ScAl₂N₃ [Cm, No. 8] was studied in PET-OMAD-S+D3(BJ) (machine-learned potential), where its unit cell volume equals 271.7 Å³ and its number of atoms in the cell equals 24.
Within DFT (r2SCAN), SrZnSn₅ [R3m, No. 160] is found to have a cell volume V (hexagonal axes, 21 atoms) of 676.4 Å³ and a volume per atom of 32.21 Å³.
PbLaCoRuO₆ [Pc, No. 7] was studied in DFT (r2SCAN), where its unit cell volume equals 246.0 Å³ and its number of atoms in the cell equals 20.
Within DFT (PBEsol), SiGe [P3m1, No. 156] is found to have a unit cell volume of 171.3 Å³ and a number of atoms in the cell of 8.
Within r²SCAN+rVV10, Mn₂CrI₇ [R3̄m, No. 166] is found to have a unit cell volume (hexagonal axes, 60 atoms) of 2169 Å³.
KNa2Sc3Se6 [Cm] was studied in DFT (r2SCAN), where its cell volume (24 atoms) equals 587.4 Å³.
Within PET-OMat-S (machine-learned potential), Ba3MgP2O [P4/mmm] is found to have a conventional cell volume (7 atoms) of 232.4 Å³ and a volume per atom of 33.20 Å³.
Sn₆SSe₅ [C2/m, No. 12] was studied in DFT (r2SCAN), where its volume of the conventional unit cell equals 643.6 Å³, its number of atoms in the cell equals 24 and its volume per atom equals 26.82 Å³.
PtPd₂NiSi₄ [Pm, No. 6] was studied in DFT-LDA, where its cell volume V equals 110.1 Å³ and its number of atoms in the cell equals 8.
Ca2Ni3RhAs4 [P-4m2] was studied in DFT (r2SCAN), where its unit-cell volume equals 165.7 Å³ and its number of formula units Z equals 1.
AgFeSi₂O₆ [C2/c, No. 15] was studied in PBE+U, where its unit cell volume (40 atoms) equals 461.2 Å³.
Within WC, Sr₂CdH₆ [I4/mmm, No. 139] is found to have a unit-cell volume of 223.8 Å³ and a number of formula units Z of 2.
BaCuSiTe3 [Pc] was studied in r²SCANh, where its volume of the conventional unit cell equals 770.2 Å³ and its number of atoms in the cell equals 24.
Within r²SCAN+rVV10, MoCu₄Ni₃ [Pmm2, No. 25] is found to have a conventional cell volume of 92.47 Å³ and a number of atoms in the cell of 8.
Within HSEsol, cubic perovskite TlMnCl3 [Pm-3m] is found to have a conventional cell volume of 122.2 Å³ and a number of formula units Z of 1.
Within DFT (r2SCAN), ZrTa₂NbN₄ [P6̄m2, No. 187] is found to have a cell volume (8 atoms) of 87.32 Å³.
LiTe [P-1] was studied in DFT (r2SCAN), where its cell volume (4 atoms) equals 111.3 Å³.
Within hybrid DFT (HSE06), AgAlO₂ [Pna2₁, No. 33] is found to have a unit cell volume of 205.4 Å³ and a number of formula units Z of 4.
HgZnSSe [R3m, No. 160] was studied in DFT-LDA, where its unit cell volume (hexagonal axes) equals 278.3 Å³, its number of formula units Z equals 3 and its volume per atom equals 23.20 Å³.
Sr2PtGa [R3m] was studied in optB86b-vdW, where its volume of the conventional unit cell (hexagonal axes) equals 393.6 Å³, its number of atoms in the cell equals 12 and its volume per atom equals 32.80 Å³.
Within DFT (r2SCAN), H₄B₂O₄ [P2₁/c, No. 14] is found to have a volume of the conventional unit cell (Z = 4) of 357.2 Å³.
Within DFT-LDA, defect chalcopyrite MnGa₂Se₄ is found to have a unit cell volume of 327.8 Å³ and a number of atoms in the cell of 14.
Within DFT (r2SCAN), Sc₂GaN₃ [Cmc2₁, No. 36] is found to have a volume of the unit cell of 303.6 Å³ and a number of formula units Z of 4.
Within DFT (r2SCAN), ε-Co [P4₁32, No. 213] is found to have a volume of the unit cell of 218.2 Å³ and a number of atoms in the cell of 20.